DFT results

1. Al3NPAs in Imm2: DFT-LDA unit-cell volume (12 atoms) 200.4 Å³